DFT results

When Bi2LuO4I in No. 123 is calculated with optB86b-vdW, the magnetic moment is 0.00 μB per formula unit.
When KLi4Br5 in P21 is calculated with r2SCAN, the total magnetic moment is 0.00 μB per formula unit.
We ran r2SCAN+U on CuNa3F6 in No. 206 (remark: the magnetic order is undecided) and found that its magnetic moment is 1.0 μB/formula unit.
We ran r2SCAN on RuCrV6 in No. 200 and found that its net moment per formula unit is 0.00 μB.
We ran r2SCAN+U on FeLa3O7 in No. 63 and found that its net moment per formula unit is 3.15 μB.
We ran r2SCAN on PtScP in No. 216 and found that its total spin moment is 0.00 μB per formula unit.
When Y6ZnSi2 in Immm is calculated with r2SCAN, the magnetic moment per formula unit is 0.00 μB.
When Hf2AlN MAX phase in P63/mmc is calculated with HSE06, the total magnetic moment per formula unit is 0.00 Bohr magnetons.
We ran r2SCAN on Mo4YN5 in No. 13 and found that its magnetic moment is 0.00 μB/formula unit.
When Ru7C in No. 166 is calculated with r2SCAN, the total magnetic moment is 0.00 μB per formula unit.
When barium metatantalate in No. 26 is calculated with HSE06, the total spin moment per formula unit is 0.00 μB.
When Zr2MnNa2Te6 in No. 12 is calculated with r2SCAN+rVV10, the magnetic moment is 0.00 μB/formula unit.
We ran r2SCAN+D4 on ZrP2O6F2 in No. 164 and found that its net moment per formula unit is 0.00 μB.
We ran r2SCAN on U5Si2P2 in Cmce and found that its total spin moment per formula unit is 15.47 μB.
We ran r2SCAN+U on MoCrSr2O6 in No. 14 and found that its magnetic moment per formula unit is 2.0 μB.
We ran r2SCANh on Zn16Se15Br in Cm and found that its magnetic moment is 0.00 μB/formula unit.
When body-centered cubic sulfur(VI) fluoride is calculated with rev-vdW-DF2, the total magnetic moment per formula unit is 0.00 Bohr magnetons.
When CrScF6 in No. 225 is calculated with r2SCAN, the total magnetic moment per formula unit is 0.00 μB.
We ran r2SCAN+rVV10 on PbZr3 in No. 221 and found that its net moment per formula unit is 0.00 μB.
When BiMn2Cl in No. 187 is calculated with PBE+U, the magnetic moment per formula unit is 0.00 μB.
We ran PBE on inverse spinel CuFe2O4 in Imma and found that its magnetic moment per formula unit is 0.96 μB.
We ran r2SCAN+rVV10 on VAgRb2Se4 in No. 70 and found that its magnetic moment is 0.00 μB/formula unit.
When ferric fluoride in No. 221 is calculated with PBEsol (remark: other calculations of this phase find no net moment), the total magnetic moment is 4.91 μB/formula unit.
When Ta3O7F in No. 65 is calculated with r2SCAN+rVV10, the magnetic moment is 0.00 μB/formula unit.
We ran r2SCAN on Th3Rh in Pnma and found that its net moment per formula unit is 0.00 μB.
We ran r2SCAN on BeMn2B2 in No. 141 and found that its magnetic moment per formula unit is 0.00 μB.
We ran r2SCAN+U on tetragonal perovskite strontium hafnium oxide and found that its net moment per formula unit is 0.00 μB.
When Hg3Sb2As4 in No. 15 is calculated with r2SCAN+rVV10, the total magnetic moment per formula unit is 0.00 μB.
We ran r2SCAN on Rh3HoAs2 in No. 12 (remark: 4f moments left out) and found that its net moment per formula unit is 0.00 μB.
When layered MnLi2O3 in No. 12 is calculated with r2SCAN+U+rVV10, the magnetic moment per formula unit is 0.00 μB.
When RuMnK2O4 in No. 10 is calculated with r2SCAN+U (remark: the magnetic order is undecided), the total spin moment per formula unit is 0.00 μB.
We ran r2SCAN+rVV10 on Zr3Ni2S6 in No. 146 and found that its magnetic moment per formula unit is 0.00 μB.